Simulation summary

When Fe2AuF3 in Fmm2 is calculated with r2SCAN+U, the cell volume is 405.1 Å³ and the number of formula units Z is 4. When Rb8Nb2O9 in P-1 is calculated with r²SCAN, the cell volume (19 atoms) is 433.6 Å³. When BiSbS3 in Pnma, No. 62 is calculated with HSE06+D3, the cell volume is 466.6 Å³ and the number of formula units Z is 4. When ScZnIn in P-62m, No. 189 is calculated with r²SCAN, the cell volume is 177.1 Å³ and the number of atoms in the cell is 9. We ran r²SCAN on Ta2CoIrSi2 in P-4m2, No. 115 and found that its cell volume is 191.7 Å³, its number of formula units Z is 2 and its volume per atom is 15.98 Å³. When SnSi4GeC6 in Cm is calculated with r²SCAN, the cell volume (Z = 2) is 275.6 Å³. When RbRaAsS4 in P21/m is calculated with r2SCAN+rVV10, the cell volume (Z = 2) is 422.2 Å³ and the volume per atom is 30.16 Å³. When calcite-type InBO3 is calculated with GGA-PBEsol, the cell volume (hexagonal axes) is 315.4 Å³ and the number of atoms in the cell is 30. When Zr3Bi2 in R-3m, No. 166 is calculated with r2SCAN+rVV10, the cell volume (hexagonal axes) is 768.2 Å³ and the number of atoms in the cell is 30. We ran PET-OMAD-S (machine-learned potential) on LuCd2 in P6/mmm, No. 191 and found that its cell volume (Z = 1) is 67.26 Å³ and its volume per atom is 22.42 Å³. We ran vdW-DF2 on Ti2AlC MAX phase and found that its cell volume is 116.2 Å³ and its number of atoms in the cell is 8. When YAc(AsO4)2 in I-4, No. 82 is calculated with r²SCAN, the cell volume is 312.2 Å³ and the number of atoms in the cell is 24.